Ge₂N₃Na in Cmc2₁, orthorhombic; r²SCAN; ε_static (polaron model input) 9.1; mode-averaged longitudinal polar-optical phonon energy 82 meV